CsNiAsF6 (C2)
functional: r2SCAN+U shifted to the HSE06 gap
refractive index in the long-wavelength limit: 1.53
optical permittivity ε_opt: 2.35
n at 589 nm: 1.55
birefringence in the long-wavelength limit: 0.065
birefringence at 589 nm: 0.070
reciprocal dispersive power: 48